[DFT (r2SCAN)] InPd14Sc (#123): unscreened Drude ħω_p = 4.26 eV, lowest principal unscreened plasma frequency = 3.75 eV, plasmonic figure of merit −ε′/ε″ at 633 nm = 0.52, total solar absorptance of an opaque surface = 32 %, visible transmittance T_vis at a film thickness of 10 nm = 24 %, width of the hyperbolic frequency range = 0.00 eV
[DFT (r2SCAN)] ordered Zr0.8Ti0.2N (#87): unscreened Drude ħω_p = 7.57 eV, lowest principal unscreened plasma frequency = 7.31 eV, first (lowest) plasmon energy = 3.17 eV, width Δ(ħω) of the transparency band above the plasmon = 0.00 eV, plasmonic figure of merit −ε′/ε″ at 633 nm = 4.6, total solar absorptance of an opaque surface = 17 %
[DFT (r2SCAN)] B4YZr (#71): unscreened Drude ħω_p = 4.99 eV, lowest principal unscreened plasma frequency = 4.88 eV, first (lowest) plasmon energy = 19.15 eV, total solar absorptance of an opaque surface = 52 %, visible transmittance T_vis at a film thickness of 10 nm = 30 %, width of the hyperbolic frequency range = 0.00 eV
[DFT (r2SCAN)] ScCuIn (Pmma): unscreened Drude ħω_p = 3.09 eV, lowest principal unscreened plasma frequency = 1.30 eV, first (lowest) plasmon energy = 12.73 eV, plasmonic figure of merit −ε′/ε″ at 633 nm = 0.14, total solar absorptance of an opaque surface = 41 %, visible transmittance T_vis at a film thickness of 10 nm = 25 %
[DFT (r2SCAN)] SnTa3S8 (P63mc): unscreened Drude ħω_p = 2.20 eV, lowest principal unscreened plasma frequency = 0.93 eV, first (lowest) plasmon energy = 20.21 eV, total solar absorptance of an opaque surface = 62 %, visible transmittance T_vis at a film thickness of 10 nm = 47 %, width of the hyperbolic frequency range = 0.07 eV
[DFT (r2SCAN)] AlPd12Ti3 (#123): unscreened Drude ħω_p = 2.30 eV, lowest principal unscreened plasma frequency = 1.62 eV, first (lowest) plasmon energy = 21.04 eV, plasmonic figure of merit −ε′/ε″ at 633 nm = 0.04, total solar absorptance of an opaque surface = 37 %, visible transmittance T_vis at a film thickness of 10 nm = 12 %
[DFT (r2SCAN)] HfPt6Zn5 (#65): unscreened Drude ħω_p = 5.28 eV, lowest principal unscreened plasma frequency = 3.36 eV, first (lowest) plasmon energy = 14.51 eV, total solar absorptance of an opaque surface = 40 %, visible transmittance T_vis at a film thickness of 10 nm = 23 %, width of the hyperbolic frequency range = 0.00 eV
[DFT (r2SCAN)] Co2Pt3Cu (P4/mmm): unscreened Drude ħω_p = 6.49 eV, lowest principal unscreened plasma frequency = 5.68 eV, plasmonic figure of merit −ε′/ε″ at 633 nm = 0.40, total solar absorptance of an opaque surface = 31 %, visible transmittance T_vis at a film thickness of 10 nm = 17 %, width of the hyperbolic frequency range = 0.00 eV
[DFT (r2SCAN)] Al11CoY (#12): unscreened Drude ħω_p = 5.42 eV, lowest principal unscreened plasma frequency = 4.32 eV, first (lowest) plasmon energy = 15.84 eV, plasmonic figure of merit −ε′/ε″ at 633 nm = 0.56, total solar absorptance of an opaque surface = 25 %, visible transmittance T_vis at a film thickness of 10 nm = 12 %
[DFT (r2SCAN)] NbPtTa2 (#131): unscreened Drude ħω_p = 3.17 eV, lowest principal unscreened plasma frequency = 3.00 eV, first (lowest) plasmon energy = 16.46 eV, total solar absorptance of an opaque surface = 35 %, visible transmittance T_vis at a film thickness of 10 nm = 11 %, width of the hyperbolic frequency range = 0.00 eV
[DFT (r2SCAN)] Hf4IrPt3 (Pmm2): unscreened Drude ħω_p = 3.77 eV, lowest principal unscreened plasma frequency = 3.33 eV, first (lowest) plasmon energy = 14.11 eV, plasmonic figure of merit −ε′/ε″ at 633 nm = 0.01, total solar absorptance of an opaque surface = 43 %, visible transmittance T_vis at a film thickness of 10 nm = 29 %
[DFT (r2SCAN)] Y2PSe (I41/amd): unscreened Drude ħω_p = 4.61 eV, lowest principal unscreened plasma frequency = 3.85 eV, first (lowest) plasmon energy = 1.77 eV, width Δ(ħω) of the transparency band above the plasmon = 0.44 eV, total solar absorptance of an opaque surface = 51 %, visible transmittance T_vis at a film thickness of 10 nm = 79 %
[DFT (r2SCAN)] B4Mo3Sc (#38): unscreened Drude ħω_p = 3.94 eV, lowest principal unscreened plasma frequency = 3.72 eV, first (lowest) plasmon energy = 22.61 eV, plasmonic figure of merit −ε′/ε″ at 633 nm = 0.03, total solar absorptance of an opaque surface = 41 %, visible transmittance T_vis at a film thickness of 10 nm = 22 %
[DFT (r2SCAN)] BLaNi3Pd (#191): unscreened Drude ħω_p = 3.55 eV, lowest principal unscreened plasma frequency = 2.50 eV, first (lowest) plasmon energy = 19.97 eV, total solar absorptance of an opaque surface = 42 %, visible transmittance T_vis at a film thickness of 10 nm = 19 %, width of the hyperbolic frequency range = 0.00 eV
[DFT (r2SCAN)] GaP2Ti6 (#189): unscreened Drude ħω_p = 2.30 eV, lowest principal unscreened plasma frequency = 1.75 eV, first (lowest) plasmon energy = 18.87 eV, plasmonic figure of merit −ε′/ε″ at 633 nm = 0.28, total solar absorptance of an opaque surface = 43 %, visible transmittance T_vis at a film thickness of 10 nm = 31 %
[DFT (r2SCAN)] PdRhZnZr (#119): unscreened Drude ħω_p = 4.73 eV, lowest principal unscreened plasma frequency = 2.84 eV, first (lowest) plasmon energy = 13.83 eV, total solar absorptance of an opaque surface = 43 %, visible transmittance T_vis at a film thickness of 10 nm = 22 %, width of the hyperbolic frequency range = 0.28 eV